DFT results

At the rSCAN level, Pb2SnZnS4 in P4/mmm shows a calculated band gap of 0.28 eV.
At the HSE06 level, C10H10N6O in C2/c shows a calculated band gap of 4.34 eV.
At the r²SCAN level, Sc2Cu3 in Fdd2 shows a calculated band gap of 0.00 eV.
According to HSE06, SnNi6Fe in P-6m2 has a calculated band gap of 0.00 eV.
At the HSE06 level, Ga3PtBa in I4mm shows a calculated band gap of 0.00 eV.
At the r²SCAN level, Ce3Ga4Cl in I4/mcm shows a calculated band gap of 0.00 eV.
At the HSE06 level, Zn3MgSTe2Se in Pmm2 shows a calculated band gap of 2.03 eV.
At the WC level, Pb3SrSe4 in Cmmm shows a calculated band gap of 0.65 eV.
According to HSE06, C14H18BrNOS in P21 has a calculated band gap of 4.68 eV.
At the HSE06+D3 level, Be2PoTe in P-4m2 shows a calculated band gap of 1.91 eV.
At the HSE06 level, Cd3Hg2S4Se in I-4m2 shows a calculated band gap of 1.25 eV.
At the HSE06 level, CuNa2Si4O10 in P-1 shows a calculated band gap of 4.62 eV.